Calculations on MgSnTe2 [R-3m] with HSE06+SOC yield an intrinsic Seebeck coefficient at 300 K of -73 μV K⁻¹, an intrinsic Seebeck coefficient at 600 K of -100 μV K⁻¹ and an intrinsic Seebeck coefficient at 900 K of -111 μV K⁻¹.
Calculations on Ta2MoSi2C5 [P3m1] (P3m1 configuration, 36% heteroatomic pairs) with r²SCAN yield a theoretical density of 7.703 g cm⁻³, a mean NN distance of 1.969 Å, an a of 3.226 Å and a lattice constant c of 27.46 Å.
Calculations on MgZr2C [P63/mmc] with r²SCAN yield a DOS near E_F (about ±0.2 eV) of 0.717 states/eV per atom.
With optB88-vdW+U, we obtain for Bi substituting for Se (site 2 of 4) in Zn7S3Se4 [R3m] (1 in 12) (remark: doubtful: the moment doesn't fit the electron count, so bands are partly filled on this k-mesh) a calculated maximum gap around the Fermi energy of 0.567 eV and a calculated energy gap between occupied and unoccupied states of 0.000 eV.
Calculations on CaLaMgTaO6 [Pc] with r²SCAN (remark: signs depend on the cell's orientation) yield an ionic contribution to the Pockels coefficient r42 of -2.59 pm/V, an ionic contribution to the Pockels coefficient r23 of -2.32 pm/V, an ionic contribution to the Pockels coefficient r51 of 2.02 pm/V, an ionic contribution to the Pockels coefficient r13 of 1.96 pm/V, an ionic contribution to the Pockels coefficient r11 of -1.03 pm/V and an ionic contribution to the Pockels coefficient r31 of 1.06 pm/V.
Calculations on Hf on Y's site in orthorhombic YF3 [Pnma] with r2SCAN with HSE06 band edges yield an unpaired electron number in the q = +1 state of 0.00, an unpaired electron number in the q = 0 state of 1, an unpaired electron number in the q = -1 state of 0.00, an unpaired electron number in the q = -2 state of 1 and an unpaired electron number in the q = -3 state of 0.00.
Calculations on Ti2GaSi [Amm2] with r²SCAN yield a V_zz(Ga) of -2.00 ×10²¹ V/m², an asymmetry parameter η of the Ga EFG tensor of 0.55, a magnitude of the Ga quadrupole coupling constant of 8.29 MHz, a max. NQR freq. (Ga) of 4.35 MHz, a V_zz(Si) of -0.96 ×10²¹ V/m² and an asymmetry parameter η of the Si EFG tensor of 0.05.
With r²SCAN, we obtain for MgPd4Cu3 [P4/mmm] a shear modulus G of 54.1 GPa, a Young's modulus of 145 GPa, a Poisson ratio (ν) of 0.34, a theoretical density of 9.71 g cm⁻³, a K of 153 GPa and an A_U of 2.8.
With HSE, we obtain for a substitutional potassium impurity at the cesium site (K_Cs) in cesium hydroxide (CsOH) [Pnma] a (0/−) thermodynamic transition level above the valence band edge of 5.16 eV and a (0/−) thermodynamic transition level below the conduction band edge of 0.26 eV.
Calculations on Cu4InGa [F-43m] with r²SCAN yield a CIELAB lightness of 86, a colour parameter a* of 3, a CIELAB b* of 0.00 and a C*_ab of 3.
Calculations on hole carriers in lutetium scandate (LuScO3) [Pnma] with r2SCAN+SOC yield a highest power factor normalised by the relaxation time at 300 K of 19 ×10¹⁰ W/(m K² s), a highest power factor normalised by the relaxation time at 600 K of 24 ×10¹⁰ W/(m K² s) and a highest power factor normalised by the relaxation time at 900 K of 22 ×10¹⁰ W/(m K² s).
With r²SCAN, we obtain for Na4ScSbO6 [C2] an elastic stiffness C44 of 40.4 GPa, an elastic stiffness C55 of 45.8 GPa, an elastic stiffness C66 of 75.5 GPa, an elastic stiffness C15 of 6.7 GPa, an elastic stiffness C25 of -1.5 GPa and an elastic stiffness C35 of 1.7 GPa.